First-principles data

Compound & Space group & Theory & Plasma frequency ω$_{p}$ [eV] & rms electron group velocity at E$_{F}$ [×10⁵ m/s] & Electrical resistivity times electron MFP [×10⁻¹⁶ Ω m²] & Lowest Drude plasma frequency [eV] & max. plasma freq. [eV] & Electrical resistivity times electron mean free path (ρ·λ) for transport along the best axis [×10⁻¹⁶ Ω m²] \\
\hline
rhombohedral Ga$_{4}$IrNi$_{2}$Sr & R-3m, rhombohedral & r2SCAN & 4.22 & 5.15 & 15.3 & 1.99 & 4.97 & 11.5 \\
tetragonal CGaHfTi$_{2}$ & P4/mmm, tetragonal & r2SCAN & 3.11 & 3.26 & 17.8 & 3.09 & 3.12 & 17.2 \\
tetragonal Bi$_{2}$Cs$_{2}$Gd$_{2}$S & I4/mmm, tetragonal & r²SCAN+rVV10 & 1.19 & 2.88 & 114 & 0.63 & 1.39 & 86.5 \\
monoclinic Ge$_{4}$V$_{3}$Zr$_{2}$ & P2$_{1}$/c, monoclinic & r2SCAN & 2.57 & 2.85 & 22.3 & 2.53 & 2.62 & 21.7 \\
MoCr2Rh5 & I4/mmm & r2SCAN & 5.71 & 4.37 & 7.08 & 5.63 & 5.87 & 7.07 \\
orthorhombic CuSeY$_{2}$ & Cmcm, orthorhombic & r2SCAN & 2.97 & 3.88 & 23.2 & 1.76 & 3.55 & 16.6 \\
monoclinic Au$_{2}$Sn$_{2}$Sr & C2/m, monoclinic & r2SCAN & 5.53 & 8.83 & 14.7 & 5.28 & 5.86 & 13.7 \\
tetragonal GeMg$_{2}$Rh$_{4}$Ti & P4/mmm, tetragonal & r2SCAN & 3.75 & 5.55 & 21.1 & 3.36 & 4.41 & 15.1 \\
orthorhombic Hf$_{2}$Ir$_{3}$Ru$_{3}$ & Pmmm, orthorhombic & r2SCAN & 5.98 & 4.51 & 6.93 & 5.48 & 6.24 & 6.27 \\
rhombohedral ordered ScMg$_{0.5}$Zn$_{0.5}$Pt$_{2}$ & R-3m, rhombohedral & r2SCAN & 6.84 & 8.12 & 8.83 & 6.83 & 6.85 & 8.80 \\
hexagonal FeSb$_{3}$Ti$_{5}$ & P6$_{3}$/mcm, hexagonal & r2SCAN & 2.22 & 2.12 & 24.4 & 1.77 & 2.92 & 16.4 \\
SrMgNiZn2 & Imm2 & r2SCAN & 5.12 & 6.26 & 12.9 & 4.65 & 5.54 & 10.7 \\